{"formula": "TaHSeS", "sg": "R3m, no. 160", "xc": "r2SCAN+rVV10", "monolayer thickness excluding van der Waals radii [Å]": 3.37, "relaxation strain of the exfoliated layer [%]": 0.0, "center-to-center distance between adjacent layers in the bulk [Å]": 6.53, "shortest distance between atoms in adjacent layers [Å]": 3.71}
{"formula": "antimony oxysulfide", "sg": "P-1, no. 2", "xc": "r2SCAN+rVV10", "monolayer thickness excluding van der Waals radii [Å]": 3.33, "center-to-center distance between adjacent layers in the bulk [Å]": 5.36, "shortest distance between atoms in adjacent layers [Å]": 3.56}
{"formula": "Ba6PdP2", "sg": "C2/m, no. 12", "xc": "r2SCAN+rVV10", "monolayer thickness excluding van der Waals radii [Å]": 3.53, "center-to-center distance between adjacent layers in the bulk [Å]": 7.66, "shortest distance between atoms in adjacent layers [Å]": 4.91}
{"formula": "vanadium(III) oxybromide", "sg": "Pmmn, no. 59", "xc": "r2SCAN+U+rVV10", "monolayer thickness excluding van der Waals radii [Å]": 5.51, "relaxation strain of the exfoliated layer [%]": 0.0, "center-to-center distance between adjacent layers in the bulk [Å]": 8.42, "shortest distance between atoms in adjacent layers [Å]": 3.86}